Simulation summary

Within r²SCAN+rVV10, Nd5AsTe4 (R-3m) (remark: 4f moments left out) is found to have a magnetic moment per formula unit of 0.00 μB.
Within r2SCAN meta-GGA, Li2Ga7 (R3m) is found to have a magnetic moment of 0.00 μB per formula unit.
barium squarate (I4/mcm) was studied in r2SCAN meta-GGA, where its magnetic moment per formula unit equals 0.00 μB.
BaPtGe$_3$ (I4mm) was studied in r2SCAN meta-GGA, where its net magnetisation equals 0.00 μB per formula unit.
CeTh$_3$O$_8$ (R$\bar{3}$m) was studied in HSE06 hybrid DFT, where its total magnetic moment equals 0.00 μB/formula unit.
Ba2CoF6 (I4/mmm) was studied in DFT (PBEsol) (remark: other calculations of this phase find no net moment), where its total spin moment per formula unit equals 3.00 μB.
Within DFT (PBEsol), MnFePd$_2$ (Pmmm) is found to have a net moment per formula unit of 0.00 μB.
Within r2SCAN meta-GGA, Mg$_4$ZnPbBi$_2$ (R3m) is found to have a total spin moment of 0.00 μB per formula unit.
NiPbF$_6$ (R$\bar{3}$) was studied in DFT (PBEsol) (remark: other calculations of this phase find no net moment), where its net magnetic moment per f.u. equals 2.0 μB.
AgTa4S8 (P63/mmc) was studied in r2SCAN meta-GGA, where its total magnetic moment equals 0.00 μB per formula unit.
Ti$_2$W$_2$B$_4$C$_3$ (R$\bar{3}$m) was studied in r2SCAN meta-GGA, where its magnetic moment per formula unit equals 0.00 μB.
K4CuO2Br2 (Ibam) was studied in r2SCAN meta-GGA, where its magnetic moment equals 0.00 μB per formula unit.
BaZnGe (P6$_3$/mmc) was studied in r2SCAN meta-GGA, where its net magnetic moment equals 0.00 μB/formula unit.
Na$_5$NiSN$_2$ (P4/mmm) was studied in DFT (PBEsol) (remark: another spin order may be lower), where its magnetic moment per formula unit equals 1.00 μB.
Within r2SCAN meta-GGA, tetragonal potassium acid fluoride is found to have a magnetic moment of 0.00 μB/formula unit.
Te3SeO8 (P-1) was studied in r²SCAN+rVV10, where its net moment equals 0.00 μB/formula unit.